Simulation summary

Br2Cs2I4Te (space group I4/mmm) by r²SCAN+rVV10 -> volume 41.6 Å³/atom
ZrRh3(111)/hexagonal molybdenum disulfide (0001) stack by r²SCAN+rVV10 -> shortest distance across 2.31 Å, interface dipole -0.255 eV
CsNa2Cl3·2H2O (space group C2/c), holes by HSE06+SOC -> highest power factor over relaxation time (300 K) 19 ×10¹⁰ W/(m K² s), highest power factor over relaxation time (600 K) 17 ×10¹⁰ W/(m K² s), highest power factor over relaxation time (900 K) 15 ×10¹⁰ W/(m K² s)
IORb4 (space group Cmcm) by r²SCAN+rVV10 -> exfoliation energy 21.3 meV/Å², exfoliation energy without the dispersion term 16.98 meV/Å²
a-(SnO2)0.77(ZrO2)0.23 by r²SCAN+rVV10 (remark: a learned potential made the glass) -> mean Born charge (O) -2.18 e, mean Born charge (Sn) 4.18 e, mean Born charge (Zr) 5.02 e
hafnium nitride (100)/calcium sulfate (010) stack by r²SCAN+rVV10 (remark: this method failed a lab check: work of separation) -> work of separation 0.799 J/m²
Sr-Mg-Cu compound SrMgCu2 (space group Pmmn) by r²SCAN -> colour CIELAB (L*) 88, colour CIELAB (a*) 0.00, colour CIELAB (b*) 8, colour CIELAB (C*) 8
potassium neptunium chloride K2NpCl6 (space group C2/m) by HSE06 -> calculated band gap 3.60 eV
Ta-V-Mo compound TaV2Mo5 (space group I4/mmm), lattice parameters set to TaNb2Mo5 values by r²SCAN -> density of states within about 0.2 eV of the Fermi level 0.564 states/eV per atom
strontium manganese nitride Sr3MnN3 (space group Cmcm), neutral N(i), 28-atom supercell by r²SCAN -> calculated widest gap near the Fermi level 0.289 eV, calculated gap between filled and empty levels 0.289 eV
orthorhombic As2BaZn2, Ba(Zn), 4c site (0.05, 0.25, 0.62), most favorable growth conditions for this defect by r²SCAN with HSE06 band edges -> formation energy with Fermi level at valence band top (charge 0) 2.73 eV
Pr-Zn-Al compound PrZn2Al2 (space group I4/mmm) by r²SCAN -> electrons per atom (filled shells, Pr 5d) 2.6, band centre from the Fermi level (filled shells, Pr 5d) -1.98 eV, electrons per atom (filled shells, Zn 3d) 9.9, band centre from the Fermi level (filled shells, Zn 3d) -7.60 eV, electrons per atom (filled shells, Al 3p) 2.6, band centre from the Fermi level (filled shells, Al 3p) -3.07 eV
Ca2MgGaN (space group P4/mmm) by r²SCAN -> quadrupole coupling size (Mg) 24.8 MHz, highest NQR line (Mg) 7.45 MHz, field gradient Vzz (N) 2.50 ×10²¹ V/m², field gradient's asymmetry (N) 0.00, quadrupole coupling size (N) 1.23 MHz
C32H20N4 (space group P-1) by r²SCAN+rVV10 -> electron mass (along [10−1]) 1.1 m_e, electron mass (at 29° from the normal to the bc plane) 4.8 m_e
Hf-Ru-Co-Al compound HfRuCoAl (space group F-43m) by r²SCAN -> volume 14.2 Å³/atom
Ba2ZnSb2(010)/Si2CN4(100) stack by r²SCAN+rVV10 with HSE06 band edges -> valence offset (film less substrate) 3.35 eV, conduction offset (film less substrate) -1.80 eV
barium manganese tantalum oxide BaMnTaO5 (space group P-1) by r²SCAN+U -> density 6.96 g/cm³, energy above competing phases 37 meV/atom
lithium yttrium lutetium antimonide Li6YLuSb4 (space group C2/m) by PBEsol (remark: without LO-TO splitting) -> highest zone-center phonon frequency 416 cm-1
TaNiB (space group Cmcm) by r²SCAN -> field gradient Vzz (Ta) -5.57 ×10²¹ V/m², field gradient's asymmetry (Ta) 0.65, quadrupole coupling size (Ta) 427 MHz, highest NQR line (Ta) 87.5 MHz, field gradient Vzz (Ni) 2.44 ×10²¹ V/m², field gradient's asymmetry (Ni) 0.10
MgZn2HgSeTe3 (space group Pm) by PBEsol -> transverse speed of sound in a polycrystal 1.756 km/s, elastic Debye temperature 190.4 K
lanthanum gallium germanide La2Ga2Ge (space group Cmcm) by r²SCAN -> nearest neighbours (Ga–Ga) 2.48 Å, nearest neighbours (Ga–Ge) 2.58 Å, nearest neighbours (La–Ge) 3.19 Å, nearest neighbours (La–Ga) 3.22 Å
barium iron rhodium oxide Ba3Fe2RhO9 (space group P63mc) by r²SCAN+U -> mean on site force constant (Ba) 95 N/m, mean on site force constant (Fe) 225 N/m, mean on site force constant (Rh) 588 N/m, mean on site force constant (O) 152 N/m
magnesium molybdenum oxide MgMoO3 (space group Cc) by r²SCAN+U -> bulk modulus 189 GPa
potassium gadolinium sulfide KGdS2 (space group R-3m), (11-20) surface, 8.1 Å thick film by HSE06 -> surface ionization energy 5.13 eV
AuCuIn6La6Pt4 (space group P-62m) by PBEsol -> density of states within about 0.4 eV of the Fermi level 0.586 states/eV per atom, shear modulus (Hill average) 35.83 GPa, Young's modulus (Hill average) 95.06 GPa, elastic constant C11 129.8 GPa, elastic constant C12 56.85 GPa, elastic constant C13 81.69 GPa
lanthanum hafnium oxide La2HfO5 (space group Pnma), temp. 600 K by r²SCAN -> median speed (heat carriers along the worst direction) 1.6 km/s, median lifetime (heat carriers along the worst direction) 13 ps
InGaO3(0001)/lanthanum indate (110) stack by r²SCAN+rVV10 with HSE06 band edges -> valence offset (film less substrate) -1.23 eV, conduction offset (film less substrate) -2.28 eV
chalcopyrite BCuS2 by r²SCAN shifted to the HSE06 gap -> refractive index at 589 nm (across c) 2.83, refractive index at 589 nm (along c) 2.80
BMn3Sb (space group Pm-3m), (310) surface by r²SCAN -> work function 4.08 eV
tantalum sulfide TaS2 (space group R-3m) by r²SCAN+rVV10 -> shear modulus 27.8 GPa, Young's modulus 70.0 GPa, Poisson ratio 0.26, density 6.83 g/cm³, hydrostatic bulk modulus 38.9 GPa, universal anisotropy index 8.3; vs experiment: TaS2 (hexagonal, P63/mmc): density = 6.86 g/cm³
GeS2 (space group I-42d), conduction electrons by HSE06+SOC -> Seebeck coefficient at 600 K (doping 1e+18 per cm³) -680 μV/K, Seebeck coefficient at 600 K (doping 1e+19 per cm³) -482 μV/K, Seebeck coefficient at 600 K (doping 1e+20 per cm³) -288 μV/K, Seebeck coefficient at 600 K (doping 1e+21 per cm³) -134 μV/K
Zr-Ti-Cu compound Zr2TiCu (space group P4/mmm) by r²SCAN -> permittivity at 633 nm (ε1) -13, permittivity at 633 nm (ε2) 22